C₃H₅N₅ in P2₁/c by r2SCAN -> electronic band gap at the r2SCAN level without SOC 3.85 eV
KCaAs in P4/nmm by r2SCAN -> electronic band gap at the r2SCAN level without SOC 1.99 eV
Hg₂SiSe₄ in I4̄ by r2SCAN -> electronic band gap at the r2SCAN level without SOC 1.18 eV
Na₂TiSe₃ in C2/m by r2SCAN -> electronic band gap at the r2SCAN level without SOC 0.97 eV
Li₂B₆O₉F₂ in Cc by r2SCAN -> electronic band gap at the r2SCAN level without SOC 6.93 eV
W₂MoTe₂Se₄ in P3m1 by r2SCAN -> electronic band gap at the r2SCAN level without SOC 0.86 eV
CdSe in P63mc by r2SCAN -> electronic band gap at the r2SCAN level without SOC 1.11 eV; vs lab value: CdSe (phase not stated): band gap = 1.7 eV (bulk macrocrystals)
K₃Au₃As₂ in R3̄m by r2SCAN -> electronic band gap at the r2SCAN level without SOC 1.10 eV
CsAuI₂ in C2/m by r2SCAN -> electronic band gap at the r2SCAN level without SOC 3.15 eV
C12H8Ag3N3O7 in P-1 by r2SCAN -> electronic band gap at the r2SCAN level without SOC 2.01 eV